formula, space group, system, functional, remark, result
alpha-quartz SiO2, P3221, C on Si's site next to a vacancy of Si, DFT-HSE06, the host may rearrange around C_Si–v_Si(-1); C_Si–v_Si(-2) has rearranged away from the named sites; the host may rearrange around C_Si–v_Si(-2); C_Si–v_Si(-2) may not be converged; C_Si–v_Si can rearrange into a lower defect, transition level ε(-1/-2) measured from the VBM 4.02 eV; transition level ε(-1/-2) measured down from the CBM 3.76 eV
dicalcium hexaborate (Ca2B6O11), P2_1/c, "interstitial H, in the growth that favours it most", r2SCAN with HSE06 band edges, -, "formation energy (charge +1, Fermi level at VBM) -1.88 eV; formation energy (charge -1, Fermi level at VBM) 5.71 eV"
TlCuIF2, P21/m, -, DFT-r2SCAN, -, E_hull 61 meV per atom; E_coh 3.15 eV/atom; ρ 6.60 g/cc; spin-orbit-corrected formation energy per atom -1.311 eV/atom
3C-SiC, F-43m, N on C's site next to a vacancy of C, DFT-HSE06, -, binding energy Eb for (N_C–Vac_C)^{•••} from N_C^{•} + Vac_C^{••} (isolated defects minus complex) -0.89 eV; binding energy Eb for (N_C–Vac_C)^{••} from N_C^{•} + Vac_C^{•} (isolated defects minus complex) -0.36 eV; binding energy Eb for (N_C–Vac_C)^{•} from N_C^{•} + Vac_C^{×} (isolated defects minus complex) 0.15 eV; binding energy Eb for (N_C–Vac_C)^{×} from N_C^{•} + Vac_C^{×} + e⁻ (isolated defects minus complex) 0.47 eV; binding energy Eb for (N_C–Vac_C)′ from N_C^{•} + Vac_C^{×} + 2 e⁻ (isolated defects minus complex) 0.54 eV
tetragonal YSi2(101)/α-Bi2Ti4O11(100) interface, -, -, r2SCAN+rVV10, this method failed a lab check: work of separation, interfacial work of separation 1.65 J m⁻²
K4Np3PuSe8, R-3m, -, r2SCAN+rVV10, -, total magnetic moment per atom 1.06 μ_B/atom
FeNi12Ga2Sb, I4/mmm, -, DFT-r2SCAN, -, calculated bandgap 0.00 eV
samarium nickel germanide SmNi2Ge2, I4/mmm, -, DFT-r2SCAN, -, absorptive part of the interband relative permittivity at 0.5 eV 57; absorptive part of the interband relative permittivity at 0.75 eV 30; absorptive part of the interband relative permittivity at 1 eV 16; absorptive part of the interband relative permittivity at 1.25 eV 12; absorptive part of the interband relative permittivity at 1.5 eV 11; absorptive part of the interband relative permittivity at 2 eV 8.7
cesium lanthanum copper selenide CsLa2CuSe4, Cmcm, -, r2SCAN+rVV10, -, shear modulus of elasticity 23.1 GPa; Young's modulus (Y) 59.2 GPa; Poisson's coefficient ν 0.28; ρ 5.48 g/cc; bulk modulus (K) 45.6 GPa; elastic anisotropy (universal index) 0.41
NaTbP2S6, P-1, at 300 K, DFT-r2SCAN, -, third- to second-order force ratio F3/F2 in percent at classical thermal displacements 17; four-phonon scattering as a percentage of all scattering of heat-carrying phonons 16; Wigner coherence term as a percentage of total κL 22
AsTe, P-3m1, -, r2SCAN+rVV10, has imaginary modes, min. phonon freq. (imag. as negative) -23 cm-1
LaScO3/Ba0.5Pb0.5Sn0.5Ti0.5O3 on NdScO3(001), -, -, a dielectric-dependent hybrid with spin–orbit coupling, -, valence band offset (LaScO3 relative to Ba0.5Pb0.5Sn0.5Ti0.5O3) -0.290 eV; calculated band gap Eg of LaScO3 6.184 eV; calculated band gap Eg of Ba0.5Pb0.5Sn0.5Ti0.5O3 4.082 eV
indium monosulfide (InS), P-6m2, n-type conduction, HSE06 with spin–orbit coupling, -, peak τ-scaled power factor σS²/τ at 300 K 1.7 ×10¹⁰ W/(m K² s)
YCr2Al20 intermetallic, Fd-3m, -, DFT-r2SCAN, -, total magnetic moment per atom 0.14 μ_B/atom
gadolinium rhodium silicide GdRh2Si2, I4/mmm, -, DFT-r2SCAN, -, gadolinium electric field gradient (Vzz) -6.53 ×10²¹ V/m²; ηQ(Gd) 0.00; Gd quadrupolar coupling constant CQ (absolute value) 201 MHz; highest Gd NQR frequency 100 MHz; rhodium electric field gradient (Vzz) -1.62 ×10²¹ V/m²; ηQ(Rh) 0.00
BaSr3Ge2, Pmc21, at 600 K, DFT-r2SCAN, -, phonon thermal conductivity along the a axis 0.54 W/m·K; lattice thermal conductivity along the b axis 0.57 W/m·K; c-axis phonon thermal conductivity kph 0.50 W/m·K